Simulation summary

LiMg2RuH7 (lithium magnesium ruthenium hydride) (P63/mmc, No. 194), Tb dopant on a Li site (TbLi), chemical potential limit: equilibrium with host decomposition phases | r²SCAN with HSE06 band edges (remark: further charges may be stable) | formation energy (EF = Eg/2) -0.71 eV
Nb3Sb2Te5 (I-43m, No. 217), Nb vacancy (VNb), at the chemical potential limit most favorable to the defect | r²SCAN with HSE06 band edges (remark: further charges may be stable) | formation energy (EF = Eg/2) 2.75 eV
ZnAg2SiSe4 (I-4, No. 82), Si vacancy (VSi), at the chemical potential limit most favorable to the defect | r²SCAN with HSE06 band edges (remark: further charges may be stable) | formation energy (EF = Eg/2) 2.18 eV
Ba(OH)Br (Pnma), interstitial H, in the growth that favours it most | r²SCAN with HSE06 band edges | formation energy (EF = Eg/2) 0.67 eV